Compound & Space group & System & Functional & Remark & Result \\
\hline
Cu$_{2}$In$_{2}$SeS$_{3}$ & C2 & N$_{\mathrm{Se}}$, defect formation energy minimized over growth conditions & r²SCAN with HSE06 band edges & - & E$_{f}$(q = 0, E$_{F}$ = E$_{VBM}$) 3.27 eV; E$_{f}$(q = -1, E$_{F}$ = E$_{VBM}$) 3.31 eV \\
MgBeO2 & Pna21 & O vacancy, site 4a at 0.11 0.15 0.43, in the growth that favours it most & r²SCAN with HSE06 band edges & further charges may be stable & E$_{f}$(q = +2, E$_{F}$ = E$_{VBM}$) -6.08 eV; E$_{f}$(q = +1, E$_{F}$ = E$_{VBM}$) -2.83 eV; E$_{f}$(q = 0, E$_{F}$ = E$_{VBM}$) 1.30 eV \\
In$_{2}$TiO$_{5}$ & Pnma & V$_{\mathrm{In}}$, Wyckoff 4c, x = 0.1, y = 0.25, z = 0.08, in the chemical potential limit that most favors the defect & r²SCAN with HSE06 band edges & further charges may be stable & E$_{f}$(q = +3, E$_{F}$ = E$_{VBM}$) 1.55 eV; E$_{f}$(q = +2, E$_{F}$ = E$_{VBM}$) 2.24 eV; E$_{f}$(q = +1, E$_{F}$ = E$_{VBM}$) 3.61 eV; E$_{f}$(q = 0, E$_{F}$ = E$_{VBM}$) 5.32 eV; E$_{f}$(q = -1, E$_{F}$ = E$_{VBM}$) 6.49 eV; E$_{f}$(q = -3, E$_{F}$ = E$_{VBM}$) 10.12 eV \\
Mg$_{3}$WO$_{6}$ & R$\bar{3}$ & F$_{\mathrm{O}}$, Wyckoff site 18f, x = 0.02, y = 0.2, z = 0.4, optimal growth conditions for forming this defect & r²SCAN with HSE06 band edges & further charges may be stable & E$_{f}$(q = +1, E$_{F}$ = E$_{VBM}$) -3.15 eV; E$_{f}$(q = 0, E$_{F}$ = E$_{VBM}$) 0.43 eV \\